Simulation summary

Calculations on Cu₃Mn₂F₁₂·12H₂O [P1̄] with r2SCAN+U yield a C11 of 79.7 GPa, a C12 of 31.5 GPa, a C13 of 23.7 GPa, a C22 of 54.3 GPa, a C23 of 22.3 GPa and a C33 of 53.7 GPa.
Calculations on indium bismuthide [Immm] with r2SCAN+rVV10 yield a C11 of 82.0 GPa, a C12 of 55.7 GPa, a C13 of 13.0 GPa, a C22 of 85.3 GPa, a C23 of 14.9 GPa and a C33 of 127 GPa.
With r2SCAN+rVV10, we obtain for Ag2SnAsTe4 [P2/m] a C11 of 99.9 GPa, a C12 of 38.2 GPa, a C13 of 49.5 GPa, a C22 of 101 GPa, a C23 of 48.1 GPa and a C33 of 84.7 GPa.
With r2SCAN, we obtain for Be₂SnSiAs₄ [I4̄] a C16 of 0.5 GPa.